P-type carriers in Cu2CdSnSe2S2 in C2 was studied in r2SCAN + spin-orbit coupling (remark: The undoped crystal's own electrons and holes change the coefficient by 10 μV/K or more up to 10¹⁹ per cm³ at 300 K, up to 10²⁰ at 600 K and up to 10²⁰ at 900 K, and the second set's often at heavier doping and lower temperature too. Those values, of which some even have their sign reversed, hang on the gap, and on giving electrons and holes the same relaxation time. r2SCAN usually makes a gap too narrow. HSE06 gives these bands a gap of 0.83 eV), where its Seebeck coefficient at 900 K (doping 1e+18 per cm³) equals -58 μV/K, its Seebeck coefficient at 900 K (doping 1e+19 per cm³) equals -9 μV/K, its Seebeck coefficient at 900 K (doping 1e+20 per cm³) equals 264 μV/K and its Seebeck coefficient at 900 K (doping 1e+21 per cm³) equals 164 μV/K.
P-type carriers in CdZn4Se5 in R3m was studied in HSE06 + spin-orbit coupling, where its Seebeck coefficient at 900 K (doping 1e+18 per cm³) equals 590 μV/K, its Seebeck coefficient at 900 K (doping 1e+19 per cm³) equals 394 μV/K, its Seebeck coefficient at 900 K (doping 1e+20 per cm³) equals 212 μV/K and its Seebeck coefficient at 900 K (doping 1e+21 per cm³) equals 94 μV/K.
Within r2SCAN + spin-orbit coupling, CB electrons in LiCuO in I4/mmm is found to have a Seebeck coefficient at 900 K (doping 1e+18 per cm³) of -642 μV/K, a Seebeck coefficient at 900 K (doping 1e+19 per cm³) of -445 μV/K, a Seebeck coefficient at 900 K (doping 1e+20 per cm³) of -253 μV/K and a Seebeck coefficient at 900 K (doping 1e+21 per cm³) of -103 μV/K.
Within r2SCAN + spin-orbit coupling, CB electrons in beta-silver orthovanadate (remark: The undoped crystal's own electrons and holes change the coefficient by 10 μV/K or more up to 10¹⁸ per cm³ at 900 K, and the second set's often at heavier doping and lower temperature too. Those values hang on the gap, and on giving electrons and holes the same relaxation time. r2SCAN usually makes a gap too narrow. HSE06 gives these bands a gap of 1.98 eV) is found to have a Seebeck coefficient at 900 K (doping 1e+18 per cm³) of -395 μV/K, a Seebeck coefficient at 900 K (doping 1e+19 per cm³) of -380 μV/K, a Seebeck coefficient at 900 K (doping 1e+20 per cm³) of -199 μV/K and a Seebeck coefficient at 900 K (doping 1e+21 per cm³) of -62 μV/K.
P-type carriers in beryllium nitride (Be3N2) in Ia-3 was studied in HSE06 + spin-orbit coupling, where its Seebeck coefficient at 900 K (doping 1e+18 per cm³) equals 774 μV/K, its Seebeck coefficient at 900 K (doping 1e+19 per cm³) equals 576 μV/K, its Seebeck coefficient at 900 K (doping 1e+20 per cm³) equals 378 μV/K and its Seebeck coefficient at 900 K (doping 1e+21 per cm³) equals 187 μV/K.
Within r2SCAN + spin-orbit coupling, p-type carriers in indium tantalate (InTaO4) in C2/m is found to have a Seebeck coefficient at 900 K (doping 1e+18 per cm³) of 835 μV/K, a Seebeck coefficient at 900 K (doping 1e+19 per cm³) of 636 μV/K, a Seebeck coefficient at 900 K (doping 1e+20 per cm³) of 438 μV/K and a Seebeck coefficient at 900 K (doping 1e+21 per cm³) of 245 μV/K.
P-type carriers in Pt3Bi2Se2 in I213 was studied in r2SCAN + spin-orbit coupling (remark: The undoped crystal's own electrons and holes change the coefficient by 10 μV/K or more up to 10²¹ per cm³ at 300 K, up to 10²¹ at 600 K and up to 10²¹ at 900 K, and the second set's often at heavier doping and lower temperature too. Those values, of which some even have their sign reversed, hang on the overlap, and on giving electrons and holes the same relaxation time. r2SCAN can close a real gap. HSE06 gives these bands no gap), where its Seebeck coefficient at 900 K (doping 1e+18 per cm³) equals -13 μV/K, its Seebeck coefficient at 900 K (doping 1e+19 per cm³) equals -13 μV/K, its Seebeck coefficient at 900 K (doping 1e+20 per cm³) equals -14 μV/K and its Seebeck coefficient at 900 K (doping 1e+21 per cm³) equals -19 μV/K.
Within HSE06 + spin-orbit coupling, p-type carriers in Ba2ScGaO5 in Imma is found to have a Seebeck coefficient at 900 K (doping 1e+18 per cm³) of 764 μV/K, a Seebeck coefficient at 900 K (doping 1e+19 per cm³) of 566 μV/K, a Seebeck coefficient at 900 K (doping 1e+20 per cm³) of 368 μV/K and a Seebeck coefficient at 900 K (doping 1e+21 per cm³) of 176 μV/K.
CB electrons in Cs2PdSb2 in Cmcm was studied in r2SCAN + spin-orbit coupling (remark: The undoped crystal's own electrons and holes change the coefficient by 10 μV/K or more up to 10¹⁹ per cm³ at 900 K, and the second set's often at heavier doping and lower temperature too. Those values hang on the gap, and on giving electrons and holes the same relaxation time. HSE06 gives these bands a gap of 1.23 eV), where its Seebeck coefficient at 900 K (doping 1e+18 per cm³) equals -454 μV/K, its Seebeck coefficient at 900 K (doping 1e+19 per cm³) equals -507 μV/K, its Seebeck coefficient at 900 K (doping 1e+20 per cm³) equals -323 μV/K and its Seebeck coefficient at 900 K (doping 1e+21 per cm³) equals -137 μV/K.
Holes in In3GeO6 in Cmc21 was studied in HSE06 + spin-orbit coupling, where its Seebeck coefficient at 900 K (doping 1e+18 per cm³) equals -3 μV/K, its Seebeck coefficient at 900 K (doping 1e+19 per cm³) equals -3 μV/K, its Seebeck coefficient at 900 K (doping 1e+20 per cm³) equals -4 μV/K and its Seebeck coefficient at 900 K (doping 1e+21 per cm³) equals -7 μV/K.
CB electrons in BaSb2 in P21/m was studied in r2SCAN + spin-orbit coupling (remark: The undoped crystal's own electrons and holes change the coefficient by 10 μV/K or more up to 10²⁰ per cm³ at 300 K, up to 10²⁰ at 600 K and up to 10²¹ at 900 K, and the second set's often at heavier doping and lower temperature too. Those values hang on the overlap, and on giving electrons and holes the same relaxation time. r2SCAN can close a real gap. HSE06 gives these bands no gap), where its Seebeck coefficient at 900 K (doping 1e+18 per cm³) equals -30 μV/K, its Seebeck coefficient at 900 K (doping 1e+19 per cm³) equals -33 μV/K, its Seebeck coefficient at 900 K (doping 1e+20 per cm³) equals -60 μV/K and its Seebeck coefficient at 900 K (doping 1e+21 per cm³) equals -101 μV/K.
Holes in BiSb3Te6 in R3m was studied in r2SCAN + spin-orbit coupling (remark: The undoped crystal's own electrons and holes change the coefficient by 10 μV/K or more up to 10¹⁹ per cm³ at 300 K, up to 10¹⁹ at 600 K and up to 10²⁰ at 900 K, and the second set's often at heavier doping and lower temperature too. Those values hang on the gap, and on giving electrons and holes the same relaxation time. r2SCAN usually makes a gap too narrow. HSE06 gives these bands a gap of 0.13 eV), where its Seebeck coefficient at 900 K (doping 1e+18 per cm³) equals 47 μV/K, its Seebeck coefficient at 900 K (doping 1e+19 per cm³) equals 68 μV/K and its Seebeck coefficient at 900 K (doping 1e+20 per cm³) equals 157 μV/K.
Within r2SCAN + spin-orbit coupling, holes in BiInO2 in P63/mmc (remark: The undoped crystal's own electrons and holes change the coefficient by 10 μV/K or more up to 10²¹ per cm³ at 300 K, up to 10²¹ at 600 K and up to 10²¹ at 900 K, and the second set's often at heavier doping and lower temperature too. Those values, of which some even have their sign reversed, hang on the overlap, and on giving electrons and holes the same relaxation time. r2SCAN can close a real gap) is found to have a Seebeck coefficient at 900 K (doping 1e+18 per cm³) of 1 μV/K, a Seebeck coefficient at 900 K (doping 1e+19 per cm³) of 1 μV/K, a Seebeck coefficient at 900 K (doping 1e+20 per cm³) of 1 μV/K and a Seebeck coefficient at 900 K (doping 1e+21 per cm³) of -1 μV/K.
CB electrons in CuInTeS in I212121 was studied in HSE06 + spin-orbit coupling, where its Seebeck coefficient at 900 K (doping 1e+18 per cm³) equals -361 μV/K, its Seebeck coefficient at 900 K (doping 1e+19 per cm³) equals -199 μV/K and its Seebeck coefficient at 900 K (doping 1e+20 per cm³) equals -90 μV/K.
Within r2SCAN + spin-orbit coupling, p-type carriers in La2(CN2)NCl in Cmmm is found to have a Seebeck coefficient at 900 K (doping 1e+18 per cm³) of 696 μV/K, a Seebeck coefficient at 900 K (doping 1e+19 per cm³) of 497 μV/K, a Seebeck coefficient at 900 K (doping 1e+20 per cm³) of 300 μV/K and a Seebeck coefficient at 900 K (doping 1e+21 per cm³) of 105 μV/K.
P-type carriers in lanthanum oxide (La2O3) in R-3c was studied in HSE06 + spin-orbit coupling, where its Seebeck coefficient at 900 K (doping 1e+18 per cm³) equals 834 μV/K, its Seebeck coefficient at 900 K (doping 1e+19 per cm³) equals 635 μV/K, its Seebeck coefficient at 900 K (doping 1e+20 per cm³) equals 437 μV/K and its Seebeck coefficient at 900 K (doping 1e+21 per cm³) equals 239 μV/K.
Within HSE06 + spin-orbit coupling, p-type carriers in tellurium dioxide (TeO2) in C2/c is found to have a Seebeck coefficient at 900 K (doping 1e+18 per cm³) of 672 μV/K, a Seebeck coefficient at 900 K (doping 1e+19 per cm³) of 474 μV/K, a Seebeck coefficient at 900 K (doping 1e+20 per cm³) of 280 μV/K and a Seebeck coefficient at 900 K (doping 1e+21 per cm³) of 118 μV/K.
Within r2SCAN + spin-orbit coupling, electrons in PaOBr3 in C2/m (remark: The electrons are so heavy that they may hop rather than move in bands, which the calculation assumes) is found to have a Seebeck coefficient at 900 K (doping 1e+18 per cm³) of -849 μV/K, a Seebeck coefficient at 900 K (doping 1e+19 per cm³) of -654 μV/K, a Seebeck coefficient at 900 K (doping 1e+20 per cm³) of -456 μV/K and a Seebeck coefficient at 900 K (doping 1e+21 per cm³) of -254 μV/K.
CB electrons in La2MgO4 in Cmce was studied in HSE06 + spin-orbit coupling, where its Seebeck coefficient at 900 K (doping 1e+18 per cm³) equals -620 μV/K, its Seebeck coefficient at 900 K (doping 1e+19 per cm³) equals -423 μV/K, its Seebeck coefficient at 900 K (doping 1e+20 per cm³) equals -229 μV/K and its Seebeck coefficient at 900 K (doping 1e+21 per cm³) equals -68 μV/K.
Within r2SCAN + spin-orbit coupling, holes in Ba4PtTi2O10 in Cmce (remark: The holes are so heavy that they may hop rather than move in bands, which the calculation assumes) is found to have a Seebeck coefficient at 900 K (doping 1e+18 per cm³) of 776 μV/K, a Seebeck coefficient at 900 K (doping 1e+19 per cm³) of 577 μV/K, a Seebeck coefficient at 900 K (doping 1e+20 per cm³) of 378 μV/K and a Seebeck coefficient at 900 K (doping 1e+21 per cm³) of 175 μV/K.
Within HSE06 + spin-orbit coupling, p-type carriers in Sr3Ga3SbSi2O14 in P321 (remark: The holes are so heavy that they may hop rather than move in bands, which the calculation assumes) is found to have a Seebeck coefficient at 900 K (doping 1e+18 per cm³) of 870 μV/K, a Seebeck coefficient at 900 K (doping 1e+19 per cm³) of 672 μV/K, a Seebeck coefficient at 900 K (doping 1e+20 per cm³) of 473 μV/K and a Seebeck coefficient at 900 K (doping 1e+21 per cm³) of 274 μV/K.
CB electrons in B1 magnesium selenide was studied in HSE06 + spin-orbit coupling, where its Seebeck coefficient at 900 K (doping 1e+18 per cm³) equals -575 μV/K, its Seebeck coefficient at 900 K (doping 1e+19 per cm³) equals -378 μV/K and its Seebeck coefficient at 900 K (doping 1e+20 per cm³) equals -191 μV/K.
Electrons in BaAgBiSe3 in P21/m was studied in HSE06 + spin-orbit coupling, where its Seebeck coefficient at 900 K (doping 1e+18 per cm³) equals -525 μV/K, its Seebeck coefficient at 900 K (doping 1e+19 per cm³) equals -359 μV/K, its Seebeck coefficient at 900 K (doping 1e+20 per cm³) equals -167 μV/K and its Seebeck coefficient at 900 K (doping 1e+21 per cm³) equals -28 μV/K.
Electrons in hexagonal antiperovskite Ba3SbN in P63/mmc was studied in HSE06 + spin-orbit coupling, where its Seebeck coefficient at 900 K (doping 1e+18 per cm³) equals -626 μV/K, its Seebeck coefficient at 900 K (doping 1e+19 per cm³) equals -430 μV/K, its Seebeck coefficient at 900 K (doping 1e+20 per cm³) equals -245 μV/K and its Seebeck coefficient at 900 K (doping 1e+21 per cm³) equals -122 μV/K.
CB electrons in defect chalcopyrite cadmium indium telluride was studied in HSE06 + spin-orbit coupling, where its Seebeck coefficient at 900 K (doping 1e+18 per cm³) equals -441 μV/K, its Seebeck coefficient at 900 K (doping 1e+19 per cm³) equals -261 μV/K and its Seebeck coefficient at 900 K (doping 1e+20 per cm³) equals -163 μV/K.
Within HSE06 + spin-orbit coupling, CB electrons in verbeekite (palladium diselenide) is found to have a Seebeck coefficient at 900 K (doping 1e+18 per cm³) of -223 μV/K, a Seebeck coefficient at 900 K (doping 1e+19 per cm³) of -385 μV/K, a Seebeck coefficient at 900 K (doping 1e+20 per cm³) of -264 μV/K and a Seebeck coefficient at 900 K (doping 1e+21 per cm³) of -100 μV/K.
CB electrons in Ta3SBr7 in Cm was studied in r2SCAN + spin-orbit coupling (remark: The undoped crystal's own electrons and holes change the coefficient by 10 μV/K or more up to 10¹⁹ per cm³ at 900 K, and the second set's often at heavier doping and lower temperature too. Those values hang on the gap, and on giving electrons and holes the same relaxation time. r2SCAN usually makes a gap too narrow. HSE06 gives these bands a gap of 1.58 eV), where its Seebeck coefficient at 900 K (doping 1e+18 per cm³) equals -373 μV/K, its Seebeck coefficient at 900 K (doping 1e+19 per cm³) equals -508 μV/K, its Seebeck coefficient at 900 K (doping 1e+20 per cm³) equals -360 μV/K and its Seebeck coefficient at 900 K (doping 1e+21 per cm³) equals -156 μV/K.
P-type carriers in rosiaite-type calcium metaantimonate was studied in r2SCAN + spin-orbit coupling, where its Seebeck coefficient at 900 K (doping 1e+18 per cm³) equals 895 μV/K, its Seebeck coefficient at 900 K (doping 1e+19 per cm³) equals 697 μV/K, its Seebeck coefficient at 900 K (doping 1e+20 per cm³) equals 498 μV/K and its Seebeck coefficient at 900 K (doping 1e+21 per cm³) equals 301 μV/K.
CB electrons in κ-alumina was studied in r2SCAN + spin-orbit coupling, where its Seebeck coefficient at 900 K (doping 1e+18 per cm³) equals -516 μV/K, its Seebeck coefficient at 900 K (doping 1e+19 per cm³) equals -320 μV/K and its Seebeck coefficient at 900 K (doping 1e+20 per cm³) equals -142 μV/K.
Within HSE06 + spin-orbit coupling, electrons in Sr2LuNbO6 in P21/c is found to have a Seebeck coefficient at 900 K (doping 1e+18 per cm³) of -766 μV/K, a Seebeck coefficient at 900 K (doping 1e+19 per cm³) of -568 μV/K, a Seebeck coefficient at 900 K (doping 1e+20 per cm³) of -372 μV/K and a Seebeck coefficient at 900 K (doping 1e+21 per cm³) of -186 μV/K.
Within HSE06 + spin-orbit coupling, CB electrons in In2GaAs3 in I-4m2 is found to have a Seebeck coefficient at 900 K (doping 1e+18 per cm³) of -228 μV/K and a Seebeck coefficient at 900 K (doping 1e+19 per cm³) of -106 μV/K.
CB electrons in CdBeSe2 in Cm was studied in HSE06 + spin-orbit coupling, where its Seebeck coefficient at 900 K (doping 1e+18 per cm³) equals -423 μV/K, its Seebeck coefficient at 900 K (doping 1e+19 per cm³) equals -232 μV/K and its Seebeck coefficient at 900 K (doping 1e+20 per cm³) equals -85 μV/K.